Computed values

compound  symmetry  theory  magnetic moment per formula unit [μB]
RhPdAg$_2$Cd$_4$  P4/mmm, #123  r²SCAN+rVV10  0.00